{"compound": "FePd₂Ni₅", "space_group": "I4/mmm, #139", "method": "PET-OMat-S (machine-learned potential)", "remark": "without LO-TO splitting", "top zone-centre optical mode [1/cm]": 276}
{"compound": "RbTlAg2Cl4", "space_group": "I222", "method": "r²SCAN+rVV10 shifted to the HSE06 gap", "photon energy hν at the 1 per micron onset of direct absorption [eV]": 3.64, "computed offset of the absorption onset above the band gap [eV]": 0.68, "photon energy hν at the 10 per micron onset of direct absorption [eV]": 4.49, "linear absorption coefficient (direct transitions, 589 nm) [per μm]": 0.00, "photovoltaic efficiency limit of a 0.5 μm film from direct optical transitions [%]": 0.6}